DFT results

According to r2SCAN+rVV10, C8H5F (P2_1) has a mean net atomic charge of C from Bader analysis of 0.02 e and a mean net atomic charge of F from Bader analysis of -0.70 e. At the DFT (r2SCAN) level, La2MnZn3Ge4 (P-4m2) shows a mean net atomic charge of La from Bader analysis of 1.51 e, a mean net atomic charge of Mn from Bader analysis of 0.48 e, a mean net atomic charge of Zn from Bader analysis of 0.03 e and a mean net atomic charge of Ge from Bader analysis of -0.89 e. According to r2SCAN+U, LiCuP3O9 (P-1) has a mean net atomic charge of Li from Bader analysis of 0.92 e, a mean net atomic charge of Cu from Bader analysis of 1.39 e, a mean net atomic charge of P from Bader analysis of 3.89 e and a mean net atomic charge of O from Bader analysis of -1.55 e. At the DFT (r2SCAN) level, ScPd2Ag (P4/mmm) shows a mean net atomic charge of Sc from Bader analysis of 1.66 e, a mean net atomic charge of Pd from Bader analysis of -0.68 e and a mean net atomic charge of Ag from Bader analysis of -0.30 e. According to DFT (r2SCAN), V4Mn5Al (P4/mmm) has a mean net atomic charge of V from Bader analysis of 0.57 e, a mean net atomic charge of Mn from Bader analysis of -0.55 e and a mean net atomic charge of Al from Bader analysis of 0.47 e. At the DFT (r2SCAN) level, GdPuMn2As2O2 (P4mm) shows a mean net atomic charge of Gd from Bader analysis of 2.05 e, a mean net atomic charge of Pu from Bader analysis of 1.97 e, a mean net atomic charge of Mn from Bader analysis of 0.72 e, a mean net atomic charge of As from Bader analysis of -1.39 e and a mean net atomic charge of O from Bader analysis of -1.35 e. At the DFT (r2SCAN) level, La3Re2O10 (C2/m) shows a mean net atomic charge of La from Bader analysis of 2.23 e, a mean net atomic charge of Re from Bader analysis of 2.58 e and a mean net atomic charge of O from Bader analysis of -1.19 e. According to r2SCAN+U+rVV10, Na3Li3CrBr8 (C2/m) has a mean net atomic charge of Na from Bader analysis of 0.87 e, a mean net atomic charge of Li from Bader analysis of 0.91 e, a mean net atomic charge of Cr from Bader analysis of 1.28 e and a mean net atomic charge of Br from Bader analysis of -0.83 e.